PET-OMat, harmonic, at constant volume, on a structure that the potential relaxed and DFT didn't run on BiIr2O7 (space group Imma) finished: harmonic heat capacity at 298 K by a learned potential = 193 J/(mol K)
PET-MAD, harmonic, at constant volume, on a structure that the potential relaxed and DFT didn't run on monoclinic OSi2Ti5 (space group C2/m, no. 12) finished: harmonic heat capacity at 298 K by a learned potential = 169.6 J/(mol K)
a learned potential, harmonic, at constant volume, without any electrons' part, on a structure that the potential relaxed and DFT didn't run on monoclinic As2Ba (space group Pc, no. 7) finished: harmonic heat capacity at 298 K by a learned potential = 72.3 J/(mol K)
PET-OMat, harmonic, at constant volume, on a structure that the potential relaxed and DFT didn't run on trigonal CrCuMgTe3 (space group P3m1, no. 156) finished: harmonic heat capacity at 298 K by a learned potential = 144.0 J/(mol K)
PET-MAD, harmonic, at constant volume, on a structure that the potential relaxed and DFT didn't run on orthorhombic N3Si2Y (space group Pnna, no. 52) finished: harmonic heat capacity at 298 K by a learned potential = 99.0 J/(mol K)
PET-MAD, harmonic, at constant volume, on a structure that the potential relaxed and DFT didn't run on tetragonal AgIr (space group P4/nmm, no. 129) finished: harmonic heat capacity at 298 K by a learned potential = 48.4 J/(mol K)
a learned potential, harmonic, at constant volume, on a structure that the potential relaxed and DFT didn't run on Al31WO48 (space group R3), element: W finished: harmonic heat capacity at 298 K by a learned potential = 1248 J/(mol K)
a learned potential, harmonic, at constant volume, without any electrons' part, on a structure that the potential relaxed and DFT didn't run on tetragonal Be2GeP4Si (space group I-4, no. 82) finished: harmonic heat capacity at 298 K by a learned potential = 151.2 J/(mol K)
PET-OMat, harmonic, at constant volume, on a structure that the potential relaxed and DFT didn't run on NiSc2Se5 (space group Cm) finished: harmonic heat capacity at 298 K by a learned potential = 188.8 J/(mol K)
PET-OMat, harmonic, at constant volume, on a structure that the potential relaxed and DFT didn't run on MgNiZrO4 (space group P2) finished: harmonic heat capacity at 298 K by a learned potential = 137.9 J/(mol K)
a learned potential, harmonic, at constant volume, without any electrons' part, on a structure that the potential relaxed and DFT didn't run on orthorhombic ErHf2Sn (space group Cmcm, no. 63) finished: harmonic heat capacity at 298 K by a learned potential = 97.2 J/(mol K)
PET-MAD, harmonic, at constant volume, on a structure that the potential relaxed and DFT didn't run on trigonal Ag3O3Sb (space group P-31m, no. 162) finished: harmonic heat capacity at 298 K by a learned potential = 144.2 J/(mol K)
a learned potential, harmonic, at constant volume, without any electrons' part, on a structure that the potential relaxed and DFT didn't run on rhombohedral Ag2O11Ta4 (space group R-3c, no. 167) finished: harmonic heat capacity at 298 K by a learned potential = 326 J/(mol K)
PET-OMat, harmonic, at constant volume, on a structure that the potential relaxed and DFT didn't run on monoclinic NiS6Sb2Sn (space group C2/m, no. 12) finished: harmonic heat capacity at 298 K by a learned potential = 233 J/(mol K)
a learned potential, harmonic, at constant volume, without any electrons' part, on a structure that the potential relaxed and DFT didn't run on trigonal As12Cd12SnSr5 (space group P-31m, no. 162), element: Sn finished: harmonic heat capacity at 298 K by a learned potential = 726 J/(mol K)
PET-OMat, harmonic, at constant volume, on a structure that the potential relaxed and DFT didn't run on tetragonal Au2Cu3Ti (space group I4/mmm, no. 139) finished: harmonic heat capacity at 298 K by a learned potential = 142.8 J/(mol K)